DFT results

ordered Mg0.5Zn0.5 in Pnma, no. 62
functional: r2SCAN
energy above hull: 44 meV/atom
cohesive energy: 1.67 eV/atom
states at Fermi level: 0.27 per eV per atom
unenhanced Sommerfeld coefficient: 0.64 mJ/(mol K²)
density: 4.21 g/cm³

GaZnPtRh in F-43m, no. 216
functional: r2SCAN
energy above hull: 53 meV/atom
cohesive energy: 4.50 eV/atom
states at Fermi level: 0.61 per eV per atom
unenhanced Sommerfeld coefficient: 5.76 mJ/(mol K²)
density: 13 g/cm³
formation energy with spin-orbit coupling: -0.621 eV/atom